Computed values

Calculations on tetragonal La2SbSe in P4/mmm, tetragonal with DFT-PBEsol yield a cell volume of 122.4 Å³ and a number of atoms in the cell of 4.
Calculations on rhombohedral HfTiSi2 in R-3m, rhombohedral with DFT-r2SCAN yield a cell volume (hexagonal axes) of 212.8 Å³ and a number of formula units Z of 3.
With DFT-r2SCAN, we obtain for BeCN2 in Cmm2 a cell volume (8 atoms) of 78.00 Å³ and a volume per atom of 9.750 Å³.
Calculations on body-centered cubic potassium with rSCAN yield a cell volume (2 atoms) of 153.7 Å³ and a volume per atom of 76.86 Å³.
Calculations on monoclinic MnPS4 in C2/m, monoclinic with r²SCAN+rVV10 yield a cell volume of 496.1 Å³ and a number of formula units Z of 4.
Calculations on Cu2MgSnSe4 in I-42m with r²SCAN+rVV10 yield a cell volume of 379.0 Å³ and a number of formula units Z of 2.
With DFT-PBE, we obtain for alpha-titanium aluminum carbide 312 a cell volume of 153.2 Å³ and a number of formula units Z of 2.
With PBEsol+D3(BJ), we obtain for trigonal SrGaAl2Si in P-3m1, trigonal a cell volume of 220.9 Å³ and a number of atoms in the cell of 10.
Calculations on K8SnPbI12 in P2/m with PET-OMat-S+D3(BJ) (machine-learned potential) yield a cell volume of 886.0 Å³ and a number of formula units Z of 1.
With DFT (LDA), we obtain for orthorhombic In4BP4Bi in Imm2, orthorhombic a cell volume of 471.9 Å³ and a number of formula units Z of 2.
Calculations on monoclinic CrNbO4 (chromium niobate) in P2/c, monoclinic with r²SCAN+U yield a cell volume of 128.2 Å³, a number of formula units Z of 2 and a volume per atom of 10.68 Å³.
With DFT-r2SCAN, we obtain for tetragonal ordered NaGa0.5Al0.5Te2 in I-42m, tetragonal a cell volume (16 atoms) of 468.5 Å³ and a volume per atom of 29.28 Å³.
Calculations on monoclinic Sb2STe2 in P21/m, monoclinic with DFT-r2SCAN yield a cell volume (10 atoms) of 325.4 Å³.
Calculations on hexagonal WH (tungsten monohydride) in P63/mmc, hexagonal with DFT-r2SCAN yield a cell volume of 35.12 Å³, a number of formula units Z of 2 and a volume per atom of 8.779 Å³.
Calculations on cubic NiAl32Sb32 in P-43m, cubic with DFT-r2SCAN yield a cell volume of 1884 Å³ and a number of formula units Z of 1.
Calculations on Ag2NiCl6 in C2/m with r²SCAN+rVV10 yield a cell volume of 399.4 Å³, a number of formula units Z of 2 and a volume per atom of 22.19 Å³.